Simulation summary

compound, theory, interface energy [J/m²]
AuCu₃ on AlGaN₂ (101̄0), DFT-r2SCAN, 1.94